{"formula": "cubic perovskite FeSrO3", "case": "u: 7.5, double counting: following, bands: pbesol, kelvin: 600", "xc": "PBEsol+DMFT at 600 K with U = 7.5 eV and no U on the anions", "magnetic-ion PDOS normalized to the total DOS at the poorer DMFT gap edge (0 when the gap is absent or determined by a wide band) [%]": 0.00}
{"formula": "PbZn4Se3Te2", "sg": "R3m", "case": "on the lattice of CdZn4Se3Te2", "xc": "HISS", "calculated E_gap [eV]": 1.44}
{"formula": "La3NSe3", "sg": "P2_1/c", "xc": "r2SCAN+rVV10", "E_hull [meV per atom]": 23, "cohesive energy Ec [eV/atom]": 5.87, "ρ [g/cc]": 5.99}
{"formula": "PtV2Ta", "sg": "P4_2/mmc", "xc": "r²SCAN", "product of resistivity and electron mean free path along the least favourable axis [×10⁻¹⁶ Ω m²]": 19.2}
{"formula": "Os5Tb12C15", "sg": "P-62m", "xc": "r²SCAN", "bulk modulus [GPa]": 126}
{"formula": "ordered CdTe0.75Se0.25", "sg": "P-43m", "xc": "r2SCAN+rVV10", "heat of formation [eV/atom]": -0.56}
{"formula": "Cu2ZnSi0.25Ge0.75S4", "sg": "Pmn2_1", "case": "random substitutional alloy", "xc": "r²SCAN", "mixing enthalpy ΔH_mix [meV per atom]": 0.6, "interaction parameter of mixing Ω_mix [eV per shared site]": 0.027, "ρ [g/cc]": 4.32, "relative excess volume V^E/V_Vegard [%]": 0.0}
{"formula": "gamma-TeO2", "case": "V_O, Wyck. 4a, frac. coords. 0.23 0.36 0.54, most defect-favoring growth limit", "xc": "r2SCAN with HSE06 band edges", "remark": "further charges may be stable", "ΔEf(q = +2) with the Fermi energy at the VBM [eV]": -2.71, "ΔEf(q = +1) with the Fermi energy at the VBM [eV]": -0.61, "ΔEf(q = 0) with the Fermi energy at the VBM [eV]": 1.18}